{"formula": "ErPt2Si2", "sg": "P4/nmm", "xc": "r2SCAN meta-GGA", "remark": "without LO-TO splitting", "highest-frequency Γ mode without LO–TO splitting [1/cm]": 407}
{"formula": "Nb6AgPd3", "sg": "No. 38", "xc": "DFT (PBEsol)", "remark": "without LO-TO splitting", "highest-frequency Γ mode without LO–TO splitting [1/cm]": 238}
{"formula": "BaMn(CO3)F2", "sg": "No. 176", "xc": "r²SCAN+U", "remark": "without LO-TO splitting", "highest-frequency Γ mode without LO–TO splitting [1/cm]": 1464}
{"formula": "lanthanum arsenate", "sg": "No. 141", "case": "at the lattice parameters of InAsO4", "xc": "r2SCAN meta-GGA", "remark": "without LO-TO splitting", "highest-frequency Γ mode without LO–TO splitting [1/cm]": 1063}
{"formula": "KTl2TaO4", "sg": "No. 8", "case": "-1.5% biaxial strain parallel to (001), zero out-of-plane strain", "xc": "DFT (PBEsol)", "remark": "without LO-TO splitting", "highest-frequency Γ mode without LO–TO splitting [1/cm]": 839}
{"formula": "InTe", "sg": "Fm-3m", "xc": "HSE06 hybrid DFT", "remark": "without LO-TO splitting", "highest-frequency Γ mode without LO–TO splitting [1/cm]": 79}
{"formula": "ScHgGaAl", "sg": "Pmmm", "xc": "DFT-LDA", "remark": "without LO-TO splitting", "highest-frequency Γ mode without LO–TO splitting [1/cm]": 290}
{"formula": "gamma′-trinickel aluminide", "case": "(110) biaxial strain, ε = +2.4%", "xc": "SevenNet-l3i5 (machine-learned potential)", "remark": "without LO-TO splitting", "highest-frequency Γ mode without LO–TO splitting [1/cm]": 319}
{"formula": "ScPtRhZn", "sg": "No. 119", "xc": "r2SCAN meta-GGA", "remark": "without LO-TO splitting", "highest-frequency Γ mode without LO–TO splitting [1/cm]": 256}
{"formula": "Co2Al9", "sg": "No. 14", "xc": "r2SCAN meta-GGA", "remark": "without LO-TO splitting", "highest-frequency Γ mode without LO–TO splitting [1/cm]": 456}
{"formula": "NaICl2", "sg": "R-3m", "xc": "DFT (PBEsol)", "remark": "without LO-TO splitting", "highest-frequency Γ mode without LO–TO splitting [1/cm]": 257}
{"formula": "SrGaAlS4", "sg": "No. 125", "xc": "r2SCAN meta-GGA", "remark": "without LO-TO splitting", "highest-frequency Γ mode without LO–TO splitting [1/cm]": 488}
{"formula": "Ca3AlO", "sg": "Pm-3m", "case": "-0.5% uniaxial strain along [110]", "xc": "HSE03", "remark": "doubtful: the k-mesh, or the interpolation on it, may be too coarse; without LO-TO splitting", "highest-frequency Γ mode without LO–TO splitting [1/cm]": 284}
{"formula": "L12 MnZn3", "sg": "No. 221", "xc": "r2SCAN meta-GGA", "remark": "without LO-TO splitting", "highest-frequency Γ mode without LO–TO splitting [1/cm]": 237}
{"formula": "ErFe2B2", "sg": "No. 139", "xc": "r2SCAN meta-GGA", "remark": "without LO-TO splitting", "highest-frequency Γ mode without LO–TO splitting [1/cm]": 556}
{"formula": "AlSBr", "sg": "No. 31", "case": "at the lattice parameters of GaSBr", "xc": "MACE-MPA-0+D3(BJ) (machine-learned potential)", "remark": "without LO-TO splitting", "highest-frequency Γ mode without LO–TO splitting [1/cm]": 465}
{"formula": "NbW2Pt3", "sg": "P4/mmm", "xc": "PET-OMat-S (machine-learned potential)", "remark": "without LO-TO splitting", "highest-frequency Γ mode without LO–TO splitting [1/cm]": 212}
{"formula": "InGaAlN3", "sg": "No. 8", "xc": "DFT (PBEsol)", "remark": "without LO-TO splitting", "highest-frequency Γ mode without LO–TO splitting [1/cm]": 690}
{"formula": "rubidium iron molybdate", "sg": "No. 164", "xc": "PBE+D3", "remark": "D3 may have made this false; without LO-TO splitting", "highest-frequency Γ mode without LO–TO splitting [1/cm]": 933}
{"formula": "Na2AgAuTe2", "sg": "No. 187", "xc": "DFT (PBEsol)", "remark": "without LO-TO splitting", "highest-frequency Γ mode without LO–TO splitting [1/cm]": 168}
{"formula": "Ca2TiSnO6", "sg": "No. 225", "xc": "DFT (PBEsol)", "remark": "without LO-TO splitting", "highest-frequency Γ mode without LO–TO splitting [1/cm]": 871}
{"formula": "Ti2ZrNi", "sg": "P4/mmm", "xc": "PET-OMat-S (machine-learned potential)", "remark": "without LO-TO splitting", "highest-frequency Γ mode without LO–TO splitting [1/cm]": 242}
{"formula": "NiAu2In4", "sg": "R-3m", "xc": "DFT (PBEsol)", "remark": "without LO-TO splitting", "highest-frequency Γ mode without LO–TO splitting [1/cm]": 226}
{"formula": "L21 HfRh2Al", "xc": "PET-OMat-S (machine-learned potential)", "remark": "without LO-TO splitting", "highest-frequency Γ mode without LO–TO splitting [1/cm]": 253}